Simulation summary

r2SCAN predicts that indium metal (Fddd) (ISPIN = 1) has a density of 7.07 g/cm^3, an atomization energy per atom of 2.41 eV/atom and an electronic DOS g(EF) of 0.448 per eV per atom. Measurements on In (I4/mmm) find a cohesive energy of 58 kcal/mol, or 2.52 eV per atom (298 K). Measurements on In (distorted ccp, I4/mmm) find a density of 7.31 g/cm³.
PBEsol predicts that LuSbO₄ (I4₁/a) has a formation energy per atom of -2.37 eV/atom.
HSE06 + SOC gives mobile electrons in orthorhombic barium indium oxide a maximum S²σ/τ at 300 K of 2.2 ×10¹⁰ W/(m K² s), a maximum S²σ/τ at 600 K of 6.1 ×10¹⁰ W/(m K² s) and a maximum S²σ/τ at 900 K of 11 ×10¹⁰ W/(m K² s).
r2SCAN predicts that BGGS (P1) (300 K) has a frequency at which the normalised accumulated lattice thermal conductivity reaches 50% of 33 cm^-1 and a frequency at which the normalised accumulated lattice thermal conductivity reaches 90% of 147 cm^-1.